DFT results

formula; symmetry; method; result
GaV4Si; P4/mmm, no. 123; PET-MAD-S 1.6 (machine-learned potential); "volume of the unit cell 79.84 Å³; number of formula units Z 1"
stannite SnZnCu2S4; -; N12; "unit-cell volume 311.7 Å³; number of formula units Z 2"
In4SbAlN6; P3m1, no. 156; PBEsol; "volume of the unit cell 181.1 Å³; number of atoms in the cell 12; volume per atom 15.09 Å³"
C40 TiSi2; P6222; LDA; "volume of the unit cell 121.7 Å³; number of formula units Z 3"
baddeleyite (ZrO2); -; LDA; "cell volume 135.9 Å³; number of atoms in the cell 12"
AlMgKH6; P312, no. 149; r2SCAN; volume of the conventional unit cell (Z = 1) 117.9 Å³
Hf3Mo2Pt; P-3m1; r2SCAN; cell volume V (6 atoms) 107.4 Å³
YAu3; Pmmn; revTPSS; "conventional cell volume 153.9 Å³; number of atoms in the cell 8"